Calculated properties

r²SCAN predicts that Nd$_3$FeGaS$_7$ in P6$_3$ (T = 300 K) has an upper cut-off frequency enclosing 50% of the integrated spectral thermal conductivity κ(ω) of 34 1/cm and an upper cut-off frequency enclosing 90% of the integrated spectral thermal conductivity κ(ω) of 116 1/cm.

r²SCAN+U gives Fe$_{12}$O$_{13}$ in P1 (T = 600 K) an upper cut-off frequency enclosing 50% of the integrated spectral thermal conductivity κ(ω) of 69 1/cm and an upper cut-off frequency enclosing 90% of the integrated spectral thermal conductivity κ(ω) of 158 1/cm.